Simulation summary

| Compound | Space group | Case | Method | Remark | Result |
|---|---|---|---|---|---|
| Ti₄Ga₂AlGe₅ | I-4m2 | - | r2SCAN | - | volume per atom 16 A^3/atom |
| VIr₂Al₈ | Immm | (0 0 1) surface plane, 16.6 Å thin film | PBEsol | - | density of electronic states g(E) within roughly 0.2 eV on either side of the Fermi level 0.380 states/eV per atom |
| MnCr₂VTe₆ | P-31m | - | r2SCAN with spin-orbit coupling, self-consistent | - | magnetic anisotropy constant K (r²SCAN, self-consistent) 3.64 MJ/m³; E_MCA per magnetic atom (self-consistent r2SCAN+SOC) 1.435 meV |
| half-Heusler ZrPtSn | - | - | r2SCAN | - | static dielectric constant ε0 20 |
| Cs₂VI₅ | Fmm2 | - | r2SCAN+U+rVV10 | - | me* along a 18 m0 |
| KAlSn₂F₈ | P-1 | - | r2SCAN shifted to the HSE06 gap | - | absorption threshold for vertical transitions at α = 1 μm⁻¹ 5.23 eV; calculated absorption threshold measured from the band-gap energy 0.22 eV; absorption threshold for vertical transitions at α = 10 μm⁻¹ 5.53 eV; direct absorption coefficient at 589 nm 0.00 per μm; ideal solar cell efficiency for a 0.5 μm thick absorber with direct absorption only 0.0 % |
| LuNbO₄ | P2/c | - | r2SCAN | - | maximum phonon wavenumber 854 cm^-1; ωLO,max at Γ 841 cm^-1; DOS-weighted average phonon frequency ωav 365 cm^-1; TD derived from the average phonon frequency 700 K; largest phonon band gap 0 cm^-1; vibrational zero-point energy 67.9 meV atom⁻¹ |
| Li₂MgPd₂ZnGa₂ | P-4m2 | - | r2SCAN | - | Pd-site field-gradient asymmetry parameter 0.87; Pd quadrupolar coupling constant CQ (absolute value) 10.2 MHz; highest zero-field quadrupole resonance frequency of the Pd nuclei 2.76 MHz; principal component of the electric field gradient at the zinc site 0.67 ×10²¹ V/m²; Zn-site field-gradient asymmetry parameter 0.00; Zn quadrupolar coupling constant CQ (absolute value) 1.99 MHz |
| Bi2In4S9 | P-3c1 | F on S's site, site 12g at 0.03 0.38 0.92, in the growth that favours it most | r2SCAN with HSE06 band edges | further charges may be stable | formation energy (charge +1, Fermi level at VBM) -0.90 eV; formation energy (charge -1, Fermi level at VBM) 2.79 eV |
| YIrSn | P-62m | - | r2SCAN | - | average interband ε₂ between 800 and 2500 nm 21 |
| La₃Au₂N | Cmcm | - | r2SCAN | - | first-neighbor distance r(La–N) 2.32 Å; first-neighbor distance r(La–Au) 3.14 Å |
| SnCuGe | F-43m | - | AM05 | - | volume per atom 19 A^3/atom |
| Rb2AgAlCl6 | Fm-3m | - | r2SCAN | - | static dielectric constant ε0 9 |
| wurtzite AlN | - | Fe interstitial (Feᵢ) | HSE06 | - | PL band width W(300 K) for hole capture by the 0 state 0.64 eV |
| K2Li4UO6 | P-3m1 | - | r2SCAN | has imaginary modes | ion-clamped dielectric constant 3.08; refractive index n 1.75; Δn 0.027; reflectance in the transparent region below the gap 0.075; electronic part of the polarisability (αel) 17.2 Å³ per formula unit; frequency of the highest polar LO mode 716 cm^-1 |
| TiV₂O₄ | Fd-3m | start: r²SCAN | spin-polarised G0W0@r2SCAN (with PBEsol+U's spin-orbit coupling added) | - | spin–orbit-corrected G₀W₀(r²SCAN) bandgap 1.38 eV; CBM exchange splitting Δex (G₀W₀/r²SCAN + SOC) 0.00 eV; position of the lowest empty d state relative to the CBM from r²SCAN-based G₀W₀ with spin-orbit coupling 0.00 eV |